{"formula": "cubic F6 Mn1 Tc1", "sg": "Fm-3m", "case": "FM state", "xc": "TASK", "remark": "doubtful", "mh* (harmonic average over directions) [m0]": 1.293}
{"formula": "perovskite RbCaH3", "xc": "PBEsol+D3(BJ)", "mh* (harmonic average over directions) [m0]": 1.126}